Simulation summary

formula, space group, method, result
hexagonal IrSc6Te2, P-62m, r2SCAN, energy above the hull (EAH) 8 meV per atom; cohesive energy (E_coh) 4.89 eV atom⁻¹; N(EF) 0.93 per eV per atom; bare electronic specific heat coefficient γ 19.80 mJ/(mol K²); D_calc 5.98 g cm⁻³; ΔEf with SOC -0.906 eV atom⁻¹
tetragonal La5MgZn4, P4/mmm, r2SCAN, energy above the hull (EAH) 0.0 meV per atom; cohesive energy (E_coh) 3.01 eV atom⁻¹; N(EF) 0.96 per eV per atom; bare electronic specific heat coefficient γ 22.7 mJ/(mol K²); D_calc 5.94 g cm⁻³
hexagonal Cu3GeMg2, P6_3/mmc, r2SCAN, energy above the hull (EAH) 0.0 meV per atom; cohesive energy (E_coh) 3.38 eV atom⁻¹; N(EF) 0.21 per eV per atom; bare electronic specific heat coefficient γ 2.88 mJ/(mol K²); D_calc 5.96 g cm⁻³
tetragonal CuGe4Ni3Y2, P-4m2, r2SCAN, energy above the hull (EAH) 0.0 meV per atom; cohesive energy (E_coh) 4.84 eV atom⁻¹; N(EF) 0.38 per eV per atom; bare electronic specific heat coefficient γ 9.0 mJ/(mol K²); D_calc 7.37 g cm⁻³
rhombohedral Ba12Pd6Rh, R-3, r2SCAN, energy above the hull (EAH) 40 meV per atom; cohesive energy (E_coh) 3.28 eV atom⁻¹; N(EF) 0.70 per eV per atom; bare electronic specific heat coefficient γ 31.3 mJ/(mol K²); D_calc 5.22 g cm⁻³
orthorhombic La2Mg4PtRu, Amm2, r2SCAN, energy above the hull (EAH) 18 meV per atom; cohesive energy (E_coh) 3.80 eV atom⁻¹; N(EF) 0.64 per eV per atom; bare electronic specific heat coefficient γ 12.00 mJ/(mol K²); D_calc 5.95 g cm⁻³; ΔEf with SOC -0.456 eV atom⁻¹
orthorhombic Ga2SnSr, Pnma, r2SCAN, energy above the hull (EAH) 68 meV per atom; cohesive energy (E_coh) 3.14 eV atom⁻¹; N(EF) 0.25 per eV per atom; bare electronic specific heat coefficient γ 2.36 mJ/(mol K²); D_calc 5.65 g cm⁻³; ΔEf with SOC -0.458 eV atom⁻¹
tetragonal TiZn12, I4/mmm, r2SCAN, energy above the hull (EAH) 20 meV per atom; cohesive energy (E_coh) 1.78 eV atom⁻¹; N(EF) 0.21 per eV per atom; bare electronic specific heat coefficient γ 6.4 mJ/(mol K²); D_calc 7.41 g cm⁻³